1. orthorhombic Pb3SnSe3Te (space group Amm2, #38), -1% (001) biaxial strain: WC energy relative to the unstrained structure 1.930 meV/atom, average in-plane normal stress (+ tensile, − compressive) -1.050 GPa
2. betaII-lithium orthovanadate: r2SCAN meta-GGA bulk elastic modulus 70 GPa
3. monoclinic C20H28Br2O4 (space group P2_1/c, #14), under 2 GPa pressure: optB88-vdW (remark: doubtful) effective mass of electrons 7.25 m_0
4. Zn2Si2As3P (space group C2): HSE06 hybrid DFT theoretical direct band gap 1.79 eV, theoretical band gap in the presence of spin-orbit coupling 1.74 eV
5. rhombohedral Sc4Au3Sn (space group R-3m, #166): r2SCAN meta-GGA wavelength at the reflectance minimum 590 nm, reflectivity at the dip 36 %
6. NbIr3 (space group Pm-3m): r2SCAN meta-GGA bulk elastic modulus 339 GPa
7. orthorhombic Rb2PdO2 (space group Immm, #71), substitutional F on the O site, 1-in-14 replacement: DD-RSH-CAM theoretical largest eigenvalue gap in the neighborhood of the Fermi level 4.282 eV, theoretical energy separation between the highest filled and lowest empty states 4.282 eV, net spin magnetisation per cell 1 Bohr magnetons, highest spin moment of any atom 0.753 Bohr magnetons
8. monoclinic Bi2FeTe5 (space group Pm, #6): r2SCAN+rVV10 density 6.60 g/cm3, decomposition energy ΔE_d (compound minus competing phases) 88 meV/atom, cohesive energy (E_coh) 2.94 eV atom⁻¹